Simulation summary

r2SCAN+rVV10 predicts that two-layer BiOI (remark: this method failed a lab check: normal stiffness) has an interfacial normal stiffness of 35.3 GPa/nm.